Computed values

Formula & Space group & Method & Result \\
\hline
Ce1 In3 Rh1 Zn2 & P$\bar{4}$m2, #115 & MACE-MPA-0 (machine-learned potential) & cell volume V (Z = 1) 156.2 Å³; volume per atom 22.31 Å³ \\
Er2 Mn12 Pr1 & Immm, #71 & DFT-PBE & cell volume V (30 atoms) 444.9 Å³ \\
Hf4InC2As & P-6m2 & MACE-MPA-0 (machine-learned potential) & cell volume V 134.6 Å³; number of formula units Z 1 \\
SrMg9Ag2 & I41/amd & DFT (r2SCAN) & cell volume V 1125 Å³; number of atoms in the cell 48 \\
Ga1 Ge2 Ni2 & Pmmn, #59 & SevenNet-0 (machine-learned potential) & cell volume V 144.7 Å³; number of formula units Z 2 \\
As4 B3 Ga1 & P3m1, #156 & SevenNet-0 (machine-learned potential) & cell volume V 126.6 Å³; number of formula units Z 1; volume per atom 15.82 Å³ \\
Ba1 F6 Mo1 Rb1 & P$\bar{3}$1c, #163 & r2SCAN+U & cell volume V 342.4 Å³; number of atoms in the cell 18 \\
Ba1 O6 Sr1 Ti2 & Imm2, #44 & DFT-PBEsol & cell volume V 244.9 Å³; number of atoms in the cell 20; volume per atom 12.25 Å³ \\
Pt1 Si1 Ti1 & P6$_3$mc, #186 & DFT-PBEsol & cell volume V 90.06 Å³; number of formula units Z 2 \\
F1 Ga1 Mo1 O4 & P4/nmm, #129 & DFT (r2SCAN) & cell volume V (Z = 2) 183.5 Å³; volume per atom 13.11 Å³ \\
Be4 Fe1 Nb1 & F$\bar{4}$3m, #216 & DFT (r2SCAN) & cell volume V (Z = 4) 238.3 Å³ \\
Ag5 Mg1 & P$\bar{3}$m1, #164 & DFT-PBE & cell volume V (Z = 1) 109.0 Å³ \\
Cd1 Mg2 S2 Te3 Zn2 & Cm, #8 & DFT-PBEsol & cell volume V 541.2 Å³; number of formula units Z 2 \\
Cu2 S4 Sn1 Zn1 & P$\bar{4}$2c, #112 & AM05 & cell volume V 318.1 Å³; number of formula units Z 2; volume per atom 19.88 Å³ \\
Fe2 La1 O6 Y1 & R32, #155 & DFT-PBE & cell volume V (hexagonal axes) 341.4 Å³; number of formula units Z 3; volume per atom 11.38 Å³ \\
Te1 Y1 & P6$_3$/mmc, #194 & PET-OMAD-S (machine-learned potential) & cell volume V 113.0 Å³; number of formula units Z 2; volume per atom 28.25 Å³ \\
C3 Hf1 Zr2 & C2/m, #12 & DFT (r2SCAN) & cell volume V (Z = 4) 309.1 Å³; volume per atom 12.88 Å³ \\
beta-Zn$_3$(PO$_4$)$_2$ & - & DFT (r2SCAN) & cell volume V (52 atoms) 606.3 Å³ \\
Gd5 Sn4 & Pnma, #62 & DFT (r2SCAN) & cell volume V 1037 Å³; number of formula units Z 4; volume per atom 28.80 Å³ \\
chalcopyrite CuAlS$_2$ & I$\bar{4}$2d, #122 & AM05 & cell volume V 290.7 Å³; number of formula units Z 4 \\
Al1 Ge1 Pt2 Sr1 & P4/nmm, #129 & DFT (r2SCAN) & cell volume V 196.3 Å³; number of atoms in the cell 10 \\
Ca5 N2 Se2 & C2/m, #12 & SevenNet-0 (machine-learned potential) & cell volume V 402.2 Å³; number of atoms in the cell 18 \\
F1 O3 P1 Sr1 & P2$_1$/c, #14 & r2SCAN+D3(BJ)-ATM & cell volume V 322.9 Å³; number of formula units Z 4 \\
Cu1 Ga5 Se8 & F$\bar{4}$3m, #216 & DFT (LDA) & cell volume V 1168 Å³; number of atoms in the cell 56; volume per atom 20.85 Å³ \\
Ba1 Cs2 Ga4 O32 Sb8 Zn4 & P$\bar{4}$, #81 & DFT-PBEsol & cell volume V (51 atoms) 657.4 Å³ \\
Ge2 Pb1 Sn1 & R3m, #160 & PET-OMAD-S (machine-learned potential) & cell volume V (hexagonal axes) 361.2 Å³; number of atoms in the cell 12 \\
Ni2 O4 Si1 & Fd$\bar{3}$m, #227 & DFT-PBEsol & cell volume V 515.6 Å³; number of formula units Z 8 \\
Pd2CuGa & P4/mmm & DFT-PBEsol & cell volume V (4 atoms) 54.10 Å³ \\
Hf1 In1 Nb1 Zn1 & P4mm, #99 & mBEEF & cell volume V 72.92 Å³; number of atoms in the cell 4; volume per atom 18.23 Å³ \\
Ba1 Hf1 Nb1 O6 Sr1 & F$\bar{4}$3m, #216 & DFT-PBE & cell volume V (Z = 4) 565.5 Å³; volume per atom 14.14 Å³ \\
Cd1 In1 Lu1 Zr5 & P4/mmm, #123 & r2SCAN+rVV10 & cell volume V 179.8 Å³; number of formula units Z 1 \\
Fe1 Mn1 O3 & R$\bar{3}$, #148 & r2SCAN+U & cell volume V (hexagonal axes) 303.6 Å³; number of atoms in the cell 30 \\